Calculated properties

According to r2SCAN meta-GGA, Ru in dilute solid solution in L12 Ni₃Fe (remark: it replaces Fe) has a heat of solution at saturation of 0.44 eV, a change of volume of 3.4 Å³ per solute atom and a solute moment of 1.6 μB.
According to r2SCAN meta-GGA, P in dilute solid solution in MnP-type PdGe in Pnma, No. 62 (remark: it replaces Ge) has a heat of solution at saturation of 0.55 eV and a change of volume of -1.8 Å³ per solute atom.
According to r2SCAN meta-GGA, Mo in dilute solid solution in alpha-Ta₅Si₃ (remark: it replaces Ta) has a heat of solution at saturation of 0.14 eV and a change of volume of -2.5 Å³ per solute atom.